r2SCAN+rVV10 predicts that triclinic SbSiSe4 (No. 2) has a density of 4.54 g/cm³, an energy above competing phases of 36 meV/atom and a cohesive energy of 3.41 eV/atom. r2SCAN+rVV10 predicts that a film of monoclinic Ga2O3(100) on BaSnO3(100) has a work of separation of 1.99 J/m², a shortest distance across of 2.00 Å and an interface dipole of 0.611 eV. r2SCAN gives orthorhombic La2RhPtGe4 (No. 38) a plasma frequency of 4.34 eV, a rms Fermi velocity of 5.82 ×10⁵ m/s, a resistivity times mean free path of 16.3 ×10⁻¹⁶ Ω m², a lowest plasma frequency of 2.45 eV, a highest plasma frequency of 5.08 eV and a resistivity times mean free path along best axis of 12.1 ×10⁻¹⁶ Ω m². r2SCAN+rVV10 predicts that Cmcm La3TaO7(100) on P4/nmm NdSF(001) has a work of separation of 0.82 J/m², a shortest distance across of 2.12 Å and an interface dipole of -3.45 eV. PET-OMAD-S (machine-learned potential) predicts that Ge5Si3 (R3m) (+1.2% uniaxial strain along [11-20]) has a lowest optical phonon at the zone centre (negative if imaginary) of 53.80 cm⁻¹. r2SCAN gives trigonal AcScIrO6 (No. 149) a Curie Weiss temperature of -136 K. PBEsol predicts that tetragonal SrLaNiO4 (No. 107) (remark: doubtful) has a volume of 12.6 Å³ per atom. DD-RSH-CAM gives a substitutional magnesium impurity at the lithium site (Mg_{Li}) in triclinic KLi4NbO5 (No. 2) (site 2i at 0.16 -0.0 0.38) a transition level above valence band (+1/0) of 5.94 eV and a transition level below conduction band (+1/0) of 1.66 eV. r2SCAN + SOC predicts that p-type carriers in monoclinic ZrTe5 (No. 8) (remark: The undoped crystal's own electrons and holes change the coefficient by 10 μV/K or more up to 10¹⁸ per cm³ at 300 K, up to 10¹⁹ at 600 K and up to 10²⁰ at 900 K, and the second set's often at heavier doping and lower temperature too. Those values hang on the gap, and on giving electrons and holes the same relaxation time. r2SCAN usually makes a gap too narrow. HSE06 gives these bands a gap of 0.29 eV) has a Seebeck coefficient at 300 K (doping 1e+18 per cm³) of 407 μV/K, a Seebeck coefficient at 300 K (doping 1e+19 per cm³) of 252 μV/K, a Seebeck coefficient at 300 K (doping 1e+20 per cm³) of 93 μV/K and a Seebeck coefficient at 300 K (doping 1e+21 per cm³) of 26 μV/K. PBEsol gives trigonal Mg2BeCd3Te6 (No. 156) an elastic Debye temperature of 175.4 K. G0W0+BSE gives monoclinic Na6Si2O7 (No. 13) (on the lattice of Ag6Si2O7) a binding energy of the lowest direct exciton of 1.144 eV and a refractive index at 589 nm with excitons of 1.583. As measured, unstrained Na6Si2O7 (phase not stated) has a refractive index of 1.524 (at 589 nm, least principal value). HSE06 gives orthorhombic CuInTeS (No. 24) a theoretical band gap of 0.79 eV.